Computed values

## orthorhombic palladium disulfide, electrons
r²SCAN with spin–orbit coupling results
remark: The undoped crystal's own electrons and holes change the coefficient by 10 μV/K or more up to 10¹⁹ per cm³ at 300 K, up to 10²⁰ at 600 K and up to 10²⁰ at 900 K, and the second set's often at heavier doping and lower temperature too. Those values hang on the gap, and on giving electrons and holes the same relaxation time. r2SCAN usually makes a gap too narrow. HSE06 gives these bands a gap of 0.86 eV
absolute Seebeck coefficient S(T = 300 K) at doping level N = 1e+18 cm⁻³: -68 μV/K
absolute Seebeck coefficient S(T = 300 K) at doping level N = 1e+19 cm⁻³: -173 μV/K
absolute Seebeck coefficient S(T = 300 K) at doping level N = 1e+20 cm⁻³: -174 μV/K
absolute Seebeck coefficient S(T = 300 K) at doping level N = 1e+21 cm⁻³: -70 μV/K

## SrZn2Sn2 (P4/nmm)
r2SCAN results
average Bader charge of Sr: 1.41 e
average Bader charge of Zn: -0.11 e
average Bader charge of Sn: -0.59 e

## BeHgTe2 (Cm), electrons
HSE06 with spin–orbit coupling results
absolute Seebeck coefficient S(T = 600 K) at doping level N = 1e+18 cm⁻³: -567 μV/K
absolute Seebeck coefficient S(T = 600 K) at doping level N = 1e+19 cm⁻³: -375 μV/K
absolute Seebeck coefficient S(T = 600 K) at doping level N = 1e+20 cm⁻³: -205 μV/K
absolute Seebeck coefficient S(T = 600 K) at doping level N = 1e+21 cm⁻³: -72 μV/K

## SrSiO3 (Pm-3m), at 600 K
r2SCAN results
3rd-order/2nd-order force ratio in percent for thermal displacements with classical statistics: 15
percentage contribution of four-phonon processes to the scattering of heat-carrying phonons: 10
percentage contribution of tunneling to thermal conductivity: 10

## PNF2 (Cmc21), F 1s core level
HSE06 results
EB referred to the valence-band maximum (VBM): 683.72 eV

## Pbam PbZrO3 (100) covered by P2_1/c Pb2O3 (10-1), lattice match 2
r²SCAN+rVV10 results
interfacial work of separation: 0.691 J/m²
minimum interfacial distance: 2.21 Å
interfacial dipole: -0.0302 eV

## P4/nmm LaCuOSe (101) covered by P6_3mc AlN (10-10)
r²SCAN+rVV10 results
interfacial work of separation: 1.16 J/m²
minimum interfacial distance: 1.75 Å
interfacial dipole: 1.51 eV

## R-3 MgPSe3(0001) on C2/m Ga2O3(100)
r²SCAN+rVV10 results
interfacial work of separation: 0.366 J/m²
minimum interfacial distance: 3.13 Å
interfacial dipole: -0.406 eV

## Hf3Y4O12 (P-1), interstitial O
r²SCAN with HSE06 band edges results
number of unpaired electrons (q = +2): 0.00
number of unpaired electrons (q = +1): 1
number of unpaired electrons (q = 0): 0.00
number of unpaired electrons (q = -2): 0.00

## PtLa2Ge3 (Imm2)
PBEsol results
average DOS within approximately ±0.2 eV of the Fermi level: 0.476 states/eV per atom
Voigt–Reuss–Hill shear modulus: 35.23 GPa
Young's modulus (Voigt–Reuss–Hill average): 93.65 GPa
νH: 0.329
polycrystalline longitudinal sound velocity: 4.036 km s⁻¹
polycrystalline transverse sound velocity: 2.038 km s⁻¹

## AgYSe2 (P-42_1m)
r2SCAN results
modulus of rigidity (G): 28.2 GPa
Young's modulus of elasticity: 72.8 GPa
Poisson's coefficient ν: 0.29
theoretical density: 5.98 g/cc
bulk modulus B: 58.6 GPa
universal anisotropy: 0.29
lab value: AgYSe2 (orthorhombic, AgErSe2 type, P212121): density = 5.79 g/cm³ (X-ray density)

## ScHf (Pmma), (100) surface
r2SCAN results
workfunction: 4.06 eV

## CuCo3Zr8 (C222)
r2SCAN results
net magnetic moment μ: 0.10 μB/atom

## Pt2Cu3 (I4/mmm)
r2SCAN results
formation energy from the elements: -0.14 eV/atom

## NbCuS3 (Pnma)
r2SCAN results
bandgap pressure coefficient αP: -22.4 meV/GPa
calculated dE_g/d ln V: 0.98 eV
calculated direct band gap deformation potential ∂Eg,dir/∂ln V: 0.71 eV
bulk modulus B: 43.9 GPa

## IrDySi3 (I4mm)
r2SCAN results
atomic volume: 17.0 Å^3/atom

## Ga2Al2AsSb3 (P3m1)
r2SCAN results
frequency of the lowest Γ-point optical mode (negative values denote imaginary frequencies): 41.83 cm⁻¹
300 K lattice thermal conductivity (LTC) transverse to the c axis: 24.09 W/(m·K)

## cubic scandium(III) oxide, complex formed by Si on the Sc site and H at an interstitial site
r2SCAN results
binding energy Eb for Si_Sc^+1 + H_i^+1 → (Si_Sc-H_i)^+2 (positive if bound): 0.14 eV
binding energy Eb for Si_Sc^+1 + H_i^-1 → (Si_Sc-H_i)^0 (positive if bound): 0.20 eV
binding energy Eb for Si_Sc^-1 + H_i^-1 → (Si_Sc-H_i)^-2 (positive if bound): -0.48 eV

## C2/c Lu2SiO5 (11-1) covered by P4_12_12 TeO2 (100)
r²SCAN+rVV10 with HSE06 band edges results
hole barrier from TeO2 into Lu2SiO5: 0.63 eV
electron barrier from Lu2SiO5 into TeO2: -1.76 eV

## sinoite (disilicon dinitride oxide), P on the N site, at the chemical potential limit most favorable to the defect
r²SCAN with HSE06 band edges results
remark: further charges may be stable
E_form at the VBM (q = +2): 1.43 eV
E_form at the VBM (q = +1): 1.27 eV
E_form at the VBM (q = 0): 2.18 eV
E_form at the VBM (q = -1): 8.34 eV
E_form at the VBM (q = -2): 13.76 eV

## MgC2O4·2H2O (Fddd)
HSE06 results
calculated energy band gap: 5.62 eV

## AuCaP (P6_3/mmc), electrons
r²SCAN with spin–orbit coupling results
remark: The undoped crystal's own electrons and holes change the coefficient by 10 μV/K or more up to 10²⁰ per cm³ at 300 K, up to 10²¹ at 600 K and up to 10²¹ at 900 K, and the second set's often at heavier doping and lower temperature too. Those values hang on the overlap, and on giving electrons and holes the same relaxation time. r2SCAN can close a real gap
maximum PF/τ at 300 K: 24 ×10¹⁰ W/(m K² s)
maximum PF/τ at 600 K: 56 ×10¹⁰ W/(m K² s)
maximum PF/τ at 900 K: 75 ×10¹⁰ W/(m K² s)

## Cr2La2CSi2 (I4/mmm), external pressure of 6 GPa
r2SCAN results
average DOS within approximately ±0.2 eV of the Fermi level: 0.761 states/eV per atom

## GaZr2C (R-3m), (10-11) slab, a half layer of Ga termination above Zr
r2SCAN results
workfunction: 3.30 eV